First-principles data

CrPd4Au [C2/m] by r2SCAN meta-GGA -> stiffness coefficient c44 40.3 GPa, stiffness coefficient c55 48.0 GPa, stiffness coefficient c66 51.4 GPa, stiffness coefficient c15 23.2 GPa, stiffness coefficient c25 -28.4 GPa, stiffness coefficient c35 1.2 GPa
triclinic C18H22CuN4O8S2 [P-1] by r²SCAN+rVV10 -> stiffness coefficient c11 38.8 GPa, stiffness coefficient c12 13.6 GPa, stiffness coefficient c13 23.7 GPa, stiffness coefficient c22 29.5 GPa, stiffness coefficient c23 12.1 GPa, stiffness coefficient c33 29.0 GPa
monoclinic ZrTaSe4 [C2/m] by r²SCAN+rVV10 -> stiffness coefficient c44 40.1 GPa, stiffness coefficient c55 28.6 GPa, stiffness coefficient c66 25.3 GPa, stiffness coefficient c15 -4.3 GPa, stiffness coefficient c25 -9.5 GPa, stiffness coefficient c35 -30.1 GPa
KFeTeO6 [P312] by r²SCAN+U -> stiffness coefficient c11 173 GPa, stiffness coefficient c12 72.0 GPa, stiffness coefficient c13 21.5 GPa, stiffness coefficient c33 51.4 GPa, stiffness coefficient c44 16.3 GPa, stiffness coefficient c15 6.5 GPa
C14H14AgN5O3 [P2/c] by r²SCAN+rVV10 (remark: elastically unstable) -> stiffness coefficient c11 33.3 GPa, stiffness coefficient c12 16.8 GPa, stiffness coefficient c13 18.4 GPa, stiffness coefficient c22 18.5 GPa, stiffness coefficient c23 8.2 GPa, stiffness coefficient c33 30.9 GPa
monoclinic Mg3Au3Ga2 [C2/m] by r2SCAN meta-GGA -> stiffness coefficient c11 134 GPa, stiffness coefficient c12 69.3 GPa, stiffness coefficient c13 47.9 GPa, stiffness coefficient c22 91.1 GPa, stiffness coefficient c23 76.7 GPa, stiffness coefficient c33 123 GPa
Sc4MgO [C2/c] by r2SCAN meta-GGA -> stiffness coefficient c44 43.8 GPa, stiffness coefficient c55 38.8 GPa, stiffness coefficient c66 29.9 GPa, stiffness coefficient c15 -9.9 GPa, stiffness coefficient c25 7.0 GPa, stiffness coefficient c35 -7.7 GPa
tetragonal Yb2AlSi2 [P4/mbm] by r2SCAN meta-GGA -> stiffness coefficient c11 136 GPa, stiffness coefficient c12 46.3 GPa, stiffness coefficient c13 44.0 GPa, stiffness coefficient c33 144 GPa, stiffness coefficient c44 81.2 GPa, stiffness coefficient c66 73.1 GPa